First-principles data

When C3 Ge3 Sc4 Ti2 (space group C2/c, No. 15) is calculated with DFT-r2SCAN, the states at the Fermi level per eV per atom of its element (Sc 3d) is 0.60, the states at the Fermi level per eV per atom of its element (Ti 3d) is 0.73, the states at the Fermi level per eV per atom of its element (Ge 4s) is 0.010, the states at the Fermi level per eV per atom of its element (Ge 4p) is 0.24 and the states at the Fermi level per eV per atom of its element (C 2p) is 0.044.
We ran r2SCAN+rVV10 on Pt1 Se4 Y2 (space group P2₁/c, No. 14) and found that its volume is 22.7 Å³ per atom.
When Hf1 Sn1 V1 (space group P4/nmm, No. 129) is calculated with DFT-r2SCAN, the plasma frequency is 2.95 eV, the rms Fermi velocity is 3.70 ×10⁵ m/s, the resistivity times mean free path is 22.1 ×10⁻¹⁶ Ω m², the lowest plasma frequency is 1.89 eV, the highest plasma frequency is 3.36 eV and the resistivity times mean free path along best axis is 17.2 ×10⁻¹⁶ Ω m².
When K3 Na4 Rb1 S4 (space group I4mm, No. 107) (+5.4% shear strain between [100] and [001]) is calculated with PET-OMat-S (machine-learned potential), the energy relative to the unstrained cell is 2.928 meV/atom and the shear stress is 0.637 GPa.
When Ge5Te6 (space group R-3m) (+2% biaxial strain in the (0001) plane) is calculated with rev-vdW-DF2, the density of states within about 0.4 eV of the Fermi level is 0.527 states/eV per atom, the energy relative to the unstrained cell is 3.693 meV/atom and the mean in-plane stress, positive in tension is 0.887 GPa.
We ran BEEF-vdW on Al2 Ge1 Mg1 O6 (space group R3, No. 146) (compare: mixture) and found that its formation energy in BEEF-vdW is -2.535 eV per atom, its spread of the formation energy over BEEF-vdW's ensemble is 0.308 eV per atom, its spread of the energy above the mixture of its competing phases is 14 meV per atom and its share of the ensemble in which it lies below the mixture of its competing phases is 0.00 %.
We ran r2SCAN+rVV10 with HSE06 band edges on a film of zirconium (0001) on rock salt-structured strontium oxide (001) and found that its electron barrier is 0.75 eV.
We ran r2SCAN and r2SCAN+rVV10 on Ca2ZnSbP (space group P21/m) and found that its highest polar longitudinal frequency is 401 cm-1.